r2SCAN+rVV10 and r2SCAN run on Ag₂Al₂Te₃Se (C2, No. 5) finished: elastic constant (C11) = 73.6 GPa, elastic constant (C12) = 44.9 GPa, elastic constant (C13) = 37.1 GPa, elastic constant (C22) = 69.1 GPa, elastic constant (C23) = 45.2 GPa, elastic constant (C33) = 73.6 GPa
r²SCAN run on Zr₄Pd₂N (Fd3̄m, No. 227) finished: elastic constant (C11) = 259 GPa, elastic constant (C12) = 117 GPa, elastic constant (C44) = 55.4 GPa
r²SCAN run on La₄C₇ (P2₁/c, No. 14) finished: elastic constant (C11) = 148 GPa, elastic constant (C12) = 71.4 GPa, elastic constant (C13) = 64.9 GPa, elastic constant (C22) = 168 GPa, elastic constant (C23) = 59.4 GPa, elastic constant (C33) = 162 GPa
r²SCAN run on Pt₂SeS (P4̄m2, No. 115) finished: elastic constant (C11) = 189 GPa, elastic constant (C12) = 52.8 GPa, elastic constant (C13) = 116 GPa, elastic constant (C33) = 295 GPa, elastic constant (C44) = 22.8 GPa, elastic constant (C66) = 9.6 GPa
r2SCAN+U run on TaV₂O₆ (P1, No. 1) finished: elastic constant (C44) = 98.8 GPa, elastic constant (C55) = 84.8 GPa, elastic constant (C66) = 48.1 GPa, elastic constant (C14) = 14.5 GPa, elastic constant (C15) = 20.3 GPa, elastic constant (C16) = -0.6 GPa
r²SCAN run on La₃YPt₈ (R3m, No. 160) finished: elastic constant (C11) = 261 GPa, elastic constant (C12) = 117 GPa, elastic constant (C13) = 107 GPa, elastic constant (C33) = 270 GPa, elastic constant (C44) = 62.5 GPa, elastic constant (C14) = -13.0 GPa
r2SCAN+rVV10 run on BiSb₁₁ (Cm, No. 8) finished: elastic constant (C11) = 96.1 GPa, elastic constant (C12) = 28.0 GPa, elastic constant (C13) = 22.8 GPa, elastic constant (C22) = 95.4 GPa, elastic constant (C23) = 23.9 GPa, elastic constant (C33) = 38.5 GPa
r2SCAN+rVV10 and r2SCAN run on HgTe (P3221) finished: elastic constant (C11) = 43.3 GPa, elastic constant (C12) = 11.6 GPa, elastic constant (C13) = 20.5 GPa, elastic constant (C33) = 50.9 GPa, elastic constant (C44) = 19.0 GPa, elastic constant (C14) = 10.0 GPa
r²SCAN run on Ge3O4 (Pbam) finished: elastic constant (C44) = 22.5 GPa, elastic constant (C55) = 51.2 GPa, elastic constant (C66) = 56.5 GPa
r2SCAN+rVV10 run on C6H8Cl2O4Pb2 (P21/c) finished: elastic constant (C11) = 44.9 GPa, elastic constant (C12) = 37.2 GPa, elastic constant (C13) = 23.0 GPa, elastic constant (C22) = 62.2 GPa, elastic constant (C23) = 29.4 GPa, elastic constant (C33) = 56.7 GPa
r²SCAN run on Y₆S₅ (C2/m, No. 12) finished: elastic constant (C44) = 59.3 GPa, elastic constant (C55) = 63.3 GPa, elastic constant (C66) = 44.8 GPa, elastic constant (C15) = -21.6 GPa, elastic constant (C25) = 21.3 GPa, elastic constant (C35) = -0.4 GPa
r2SCAN+rVV10 run on C14H12O5S (P-1) finished: elastic constant (C11) = 20.5 GPa, elastic constant (C12) = 7.4 GPa, elastic constant (C13) = 7.5 GPa, elastic constant (C22) = 20.7 GPa, elastic constant (C23) = 2.8 GPa, elastic constant (C33) = 28.0 GPa
r²SCAN run on CaAg₄Ge₂ (Cmmm, No. 65) finished: elastic constant (C44) = 35.9 GPa, elastic constant (C55) = 23.6 GPa, elastic constant (C66) = 32.0 GPa
r²SCAN run on Tb4Ir7Ge6 (Im-3m) finished: elastic constant (C11) = 293 GPa, elastic constant (C12) = 111 GPa, elastic constant (C44) = 114 GPa
r2SCAN+rVV10 run on SrCaSn2P2 (P4mm) finished: elastic constant (C11) = 81.7 GPa, elastic constant (C12) = 53.9 GPa, elastic constant (C13) = 14.1 GPa, elastic constant (C33) = 124 GPa, elastic constant (C44) = 23.3 GPa, elastic constant (C66) = 49.6 GPa
r²SCAN run on RhIr₂Pt₂ (C2/m, No. 12) finished: elastic constant (C44) = 182 GPa, elastic constant (C55) = 141 GPa, elastic constant (C66) = 185 GPa, elastic constant (C15) = 31.1 GPa, elastic constant (C25) = -1.1 GPa, elastic constant (C35) = -27.9 GPa
r2SCAN+rVV10 run on Sr₃ZnAl (Cmcm, No. 63) finished: elastic constant (C44) = 15.4 GPa, elastic constant (C55) = 14.6 GPa, elastic constant (C66) = 16.8 GPa
r²SCAN run on Ag₄InF₈ (R3̄m, No. 166) (remark: elastically unstable) finished: elastic constant (C11) = 20.4 GPa, elastic constant (C12) = 28.9 GPa, elastic constant (C13) = 22.6 GPa, elastic constant (C33) = 53.8 GPa, elastic constant (C44) = 1.6 GPa, elastic constant (C14) = 9.3 GPa
r²SCAN run on YScAgZn (F4̄3m, No. 216) finished: elastic constant (C11) = 103 GPa, elastic constant (C12) = 62.3 GPa, elastic constant (C44) = 40.2 GPa
r²SCAN run on Y₆RhP₂Se₃ (C2/m, No. 12) finished: elastic constant (C11) = 156 GPa, elastic constant (C12) = 37.2 GPa, elastic constant (C13) = 45.9 GPa, elastic constant (C22) = 145 GPa, elastic constant (C23) = 65.3 GPa, elastic constant (C33) = 133 GPa
r²SCAN run on Ti₈ZnBi₂ (C2/m, No. 12) finished: elastic constant (C46) = -2.0 GPa
r2SCAN+U run on BaMo(PO₄)₂ (P3̄, No. 147) finished: elastic constant (C11) = 111 GPa, elastic constant (C12) = 16.9 GPa, elastic constant (C13) = 35.9 GPa, elastic constant (C33) = 83.0 GPa, elastic constant (C44) = 20.6 GPa, elastic constant (C14) = 5.3 GPa
r2SCAN+rVV10 run on BaAg₂Cl₆ (Immm, No. 71) finished: elastic constant (C44) = 8.9 GPa, elastic constant (C55) = 13.4 GPa, elastic constant (C66) = 8.2 GPa
r2SCAN+U and HSE06 run on ZnMnWO₆ (P4₂nm, No. 102) finished: elastic constant (C11) = 275 GPa, elastic constant (C12) = 189 GPa, elastic constant (C13) = 146 GPa, elastic constant (C33) = 413 GPa, elastic constant (C44) = 94.2 GPa, elastic constant (C66) = 186 GPa